Calculated properties

formula; method; remark; result
BaZrO3(100) (Pm-3m) with a Pt(100) (Fm-3m) overlayer; r²SCAN+rVV10 with HSE06 band edges; this method failed a lab check: a barrier's change between two metals on one substrate; "electron barrier 2.33 eV; hole barrier 2.35 eV"
Pb(111) on a zircon-type YVO4(100) substrate; r²SCAN+rVV10 with HSE06 band edges; -; electron barrier 0.274 eV
Ag(111) on a BaO-terminated cubic perovskite-type BaTiO3(001) substrate; r²SCAN+rVV10 with HSE06 band edges; -; electron barrier 1.95 eV
HgCdO2(11-1) (C2/m) with a HoS(100) (Fm-3m) overlayer; r²SCAN+rVV10 with HSE06 band edges; "this method failed a lab check: a barrier's change between two metals on one substrate; 4f levels left out"; "electron barrier -0.01 eV; hole barrier 1.86 eV"